At the r2SCAN+rVV10 level, Ca2InBi2 (P63/mmc) shows an energy above hull of 108 meV/atom, a cohesive energy of 3.12 eV/atom, a states at Fermi level of 0.44 per eV per atom, an unenhanced Sommerfeld coefficient of 5.20 mJ/(mol K²), a density of 6.51 g/cm³ and a formation energy with spin-orbit coupling of -0.681 eV/atom.
At the r2SCAN level, MoNiSi (Pnma) shows an energy above hull of 29 meV/atom, a cohesive energy of 5.47 eV/atom, a states at Fermi level of 0.55 per eV per atom, an unenhanced Sommerfeld coefficient of 3.87 mJ/(mol K²) and a density of 8.06 g/cm³.